Simulation summary

compound, space group, theory, result
W3Mo3PtAg intermetallic, "Pmmm, no. 47", r2SCAN+SOC, unit cell volume 125.0 Å³; number of atoms in the cell 8
Ba3SrIn4, P4/mmm, DFT-r2SCAN, conventional cell volume 303.1 Å³; number of atoms in the cell 8
Si4GeSn3, Pmm2, SCAN+rVV10, unit cell volume (8 atoms) 200.6 Å³
HfPd2Cu intermetallic, "P4/mmm, no. 123", PET-OMat-S (machine-learned potential), cell volume V 63.87 Å³; number of formula units Z 1